{"compound": "Ge₃Te₄", "space_group": "R-3m", "method": "Boltzmann equation in r²SCAN+rVV10", "mean ratio of phonon line width to phonon frequency at 300 K (DFT-BTE, r2SCAN) [%]": 2.59}
{"compound": "RbSr₁₀SnSb₉", "space_group": "Iba2", "system": "temperature: 300", "method": "Boltzmann equation in r²SCAN", "mean ratio of phonon line width to phonon frequency at 300 K (DFT-BTE, r2SCAN) [%]": 3.89, "off-diagonal share of the lattice thermal conductivity at 300 K from r2SCAN Boltzmann transport [%]": 57.50}
{"compound": "lanthanum gallium garnet", "space_group": "Ia-3d", "method": "Boltzmann equation in r²SCAN", "mean ratio of phonon line width to phonon frequency at 300 K (DFT-BTE, r2SCAN) [%]": 1.89}
{"compound": "YMnAsO₆", "space_group": "P312", "system": "temperature: 300", "method": "Boltzmann equation in r²SCAN", "mean ratio of phonon line width to phonon frequency at 300 K (DFT-BTE, r2SCAN) [%]": 0.91, "off-diagonal share of the lattice thermal conductivity at 300 K from r2SCAN Boltzmann transport [%]": 1.62}